Computed values

GGA-PBEsol run on FeGe2 (space group I4/mcm, tetragonal) finished: shear elastic modulus = 93 GPa, modulus of elasticity in tension = 230 GPa
r²SCAN run on Mn2Fe3Zn (space group P4/mmm, tetragonal) finished: B0 = 120 GPa
r2SCAN+rVV10 run on C26H22Bi2Br6S4 (space group P-1, triclinic), (-113) slab, Br (out of H4Br) termination above H, H2S, 4 H (out of H4Br) and 2 C, from the bulk band edges finished: valence band maximum below the vacuum level = 5.8 eV
r²SCAN run on Y2Cu3Al (space group P63/mmc, hexagonal) finished: unscreened intraband plasma energy = 3.91 eV, unscreened plasma energy (minimum over polarisation directions) = 3.79 eV, energy of the lowest plasmon mode = 13.65 eV, quasi-static Q_LSPR (−ε1/ε2) at 633 nm = 0.28, solar absorptance of an opaque sample = 38 %, luminous transmittance of a 10 nm thick film = 24 %
r2SCAN+rVV10 run on CsKAl2Cl8 (space group R-3, rhombohedral) finished: average Bader volume per Cs atom = 37.5 Å3, average Bader volume per K atom = 22.0 Å3, average Bader volume per Al atom = 4.5 Å3, average Bader volume per Cl atom = 36.0 Å3
r2SCAN+rVV10 run on KAsS2 (space group C2/c, monoclinic), temperature: 300 finished: maximum directional lattice thermal conductivity at room temperature from the Boltzmann transport equation with r2SCAN = 0.59 W/(m K), direction-averaged phonon thermal conductivity of the isotopically pure crystal at room temperature from the Boltzmann transport equation with r2SCAN = 0.53 W/(m K), four-phonon (4ph) share of scattering among the phonons responsible for heat transport at room temperature from the Peierls–Boltzmann equation in r2SCAN = 15.7 %, phonon mean free path at 50% cumulative lattice thermal conductivity at room temperature (BTE, r2SCAN) = 6.8 nm, BTE-calculated LTC along the a axis at room temperature using r2SCAN = 0.59 W/(m K), κL along b at room temperature (r2SCAN, phonon BTE) = 0.59 W/(m K)
GGA-PBEsol run on Ga4Al3N2As5 (space group Imm2, orthorhombic) finished: V/N = 19 Å3/atom
GGA-PBEsol run on SrCuF6 (space group R-3m) finished: spin polarization ratio near the Fermi energy = 90.11 %
HSE run on AgAl (space group P4/mmm, tetragonal), (100) slab, t_film = 4.3 Å (remark: doubtful: it includes the strain energy of another functional's geometry) finished: specific surface energy = 0.9 J m⁻²
r²SCAN run on Ta2CSe (space group P-3m1, trigonal) finished: shear elastic modulus = 46 GPa, modulus of elasticity in tension = 114 GPa
HSE run on Sr2CdSb2 (space group Cmc21) finished: formation energy from the elements = -1.0 eV per atom
r2SCAN+rVV10 run on CsKSn2O3 (space group R-3m, rhombohedral) finished: V/N = 24 Å3/atom